Computed values

compound	space group	theory	result
GaNaK$_{2}$P$_{2}$	Ibam	r²SCAN + SOC	ratio of a-axis electrical conductivity to relaxation time at 900 K without doping 0.00016 ×10¹⁸ per Ω m s; intrinsic σ/τ along b at 900 K 8.8e-05 ×10¹⁸ per Ω m s; undoped electrical conductivity over relaxation time along the c axis at 900 K 0.00030 ×10¹⁸ per Ω m s
TlAlS$_{2}$O$_{8}$	P$\bar{3}$m1	r²SCAN	EFG tensor eigenvalue V$_{zz}$ for S -3.82 ×10²¹ V/m²; asymmetry parameter η of the S EFG tensor 0.00; abs(C$_{Q}$) for S 6.41 MHz; highest S NQR frequency 3.20 MHz
Y$_{3}$Fe$_{4}$CmO$_{12}$	Pm	r²SCAN+U	energy above the hull (EAH) 3 meV atom⁻¹; calculated density 6.75 g/cm³; total magnetic moment 7 μB per formula unit; formation enthalpy with spin-orbit coupling -2.826 eV atom⁻¹
PbSi$_{3}$Ge$_{4}$	Pm	PET-OMat-S (machine-learned potential)	lowest zone-center optical phonon frequency (negative if imaginary) 50.08 cm-1